First-principles data

| compound | symmetry | functional | remark | energy of mixing from Cs2PoBr6 and Cs2PoCl6 in the Fm-3m structure [meV/atom] |
|---|---|---|---|---|
| Cs2PoBrCl5 | I4mm | hybrid DFT (HSE06) | doubtful: it includes the strain energy of another functional's geometry | 1.879 |